Simulation summary

Sc₃Ir₃Ge₂Si [#189] by r²SCAN → unit-cell volume 144.5 Å³, number of formula units Z 1
InAl2PSb2 [Imm2] by r²SCAN+D3(BJ)-ATM+SOC → unit-cell volume 331.0 Å³, number of formula units Z 2